Simulation summary

PBE gives Zr<sub>2</sub>CoGe<sub>4</sub> in Cmcm, No. 63 a magnetic moment of 0.00 μB/formula unit.
HSEsol gives Pb<sub>11</sub>MgSn<sub>4</sub>Te<sub>16</sub> in Cm, No. 8 a magnetic moment of 0.00 μB/formula unit.
r2SCAN predicts that Zr5Ru19P12 in P-62m has a magnetic moment of 0.00 μB/formula unit.
r2SCAN+D4 predicts that YTeBr in Pmmn, No. 59 has a magnetic moment of 0.00 μB/formula unit.
r2SCAN predicts that Zr<sub>6</sub>TiFe<sub>14</sub>Co<sub>8</sub> in Fm-3m, No. 225 has a magnetic moment of 39.29 μB/formula unit.
r2SCAN predicts that B<sub>5</sub>C<sub>2</sub> in C2, No. 5 has a magnetic moment of 0.00 μB/formula unit.
r2SCAN predicts that X2-Y2SiO5 in C2/c has a magnetic moment of 0.00 μB/formula unit.
r2SCAN predicts that FeCoPtNi in R3m (remark: another spin order may be lower) has a magnetic moment of 5.95 μB/formula unit.